crystal & space group & system & theory & remark & result \\
\hline
Nb6IrAl & Pm-3 & - & HSE12 & - & N(E) within ~0.2 eV of E_F 0.603 states/eV per atom \\
Ba2LaAu (110) & P4mm & thickness t = 8.3 Å & DFT (PBEsol) & - & N(E) within ~0.2 eV of E_F 1.395 states/eV per atom \\
Ta3WCo2 & Fmm2 & -0.75% biaxial strain in the (001) plane & DFT (PBEsol) & - & N(E) within ~0.2 eV of E_F 0.863 states/eV per atom; strain energy per atom 1.847 meV atom⁻¹; avg. in-plane stress (+ = tension) -2.688 GPa \\
Rh3Cu2In & P4/mmm & - & r2SCAN+D3(BJ) & - & N(E) within ~0.2 eV of E_F 0.825 states/eV per atom; spin polarisation of the electronic states near the Fermi level -41.07 %; largest local magnetic moment (spin contribution) 0.871 μB \\
CdTi2Mo & P4/mmm & in the unit cell of MgTi2Mo & vdW-DF3-opt2 & - & N(E) within ~0.2 eV of E_F 0.973 states/eV per atom; ⟨v_F⟩ 2.949 10⁵ m/s \\
SrZrPd2 (110) & P4/mmm & thickness t = 7.2 Å & r2SCAN meta-GGA & doubtful & N(E) within ~0.2 eV of E_F 0.639 states/eV per atom \\
CoPdSn2 & P-3m1 & - & vdW-DF & - & N(E) within ~0.2 eV of E_F 0.665 states/eV per atom; ⟨v_F⟩ 5.402 10⁵ m/s; Voigt–Reuss–Hill shear modulus 32.02 GPa; modulus of elasticity (Hill average) 85.92 GPa; elastic stiffness constant C11 117.8 GPa; elastic stiffness constant C12 83.84 GPa \\
NiN & F-43m & on the lattice of MnN & SOGGA & - & N(E) within ~0.2 eV of E_F 0.839 states/eV per atom; ⟨v_F⟩ 5.124 10⁵ m/s; largest local magnetic moment (spin contribution) 0.000 μB \\
Nb8In & I4/mmm & (100) surface, 4.9 Å film & r2SCAN meta-GGA & doubtful & N(E) within ~0.2 eV of E_F 0.909 states/eV per atom \\
hexagonal WC & - & - & DFT (PBEsol) & - & N(E) within ~0.2 eV of E_F 0.146 states/eV per atom; structural energy difference relative to the P4/nmm form -426.6 meV atom⁻¹ \\
ThCr2Ge2 & I4/mmm & at p = 2.5 GPa & r2SCAN meta-GGA & - & N(E) within ~0.2 eV of E_F 0.381 states/eV per atom; largest local magnetic moment (spin contribution) 3.249 μB \\
Ru2RhAl & P2/m & - & HSE06 hybrid DFT & - & N(E) within ~0.2 eV of E_F 0.772 states/eV per atom; ⟨v_F⟩ 4.203 10⁵ m/s \\
SrCd2Ag3 & P6/mmm & - & DFT (PBEsol) & - & N(E) within ~0.2 eV of E_F 0.316 states/eV per atom; intraband plasma frequency ω_p (isotropic average) 6.140 eV; ħω_p,ab 5.219 eV; Drude ħω_p (c-axis component) 7.658 eV; direction-averaged ρλ 12.96 10⁻¹⁶ Ω m²; ab-plane ρ × λ 16.65 10⁻¹⁶ Ω m² \\
Nb4N2SnS & P-6m2 & in the unit cell of Nb4B2SnS & r2SCAN meta-GGA & - & N(E) within ~0.2 eV of E_F 0.754 states/eV per atom \\
CoIn2 & Fm-3m & - & r2SCAN meta-GGA & doubtful: a missing or small moment may come from starting with too little spin, or none & N(E) within ~0.2 eV of E_F 0.776 states/eV per atom; ⟨v_F⟩ 5.352 10⁵ m/s; Voigt–Reuss–Hill shear modulus 40.64 GPa; modulus of elasticity (Hill average) 107.0 GPa; elastic stiffness constant C11 159.9 GPa; elastic stiffness constant C12 65.41 GPa \\
MgSc2Au4In & - & (11-20) slab, film thickness ~12 Å, {110}-oriented with respect to the parent cubic axes, Sn in place of the outermost In & optPBE-vdW & - & N(E) within ~0.2 eV of E_F 0.559 states/eV per atom \\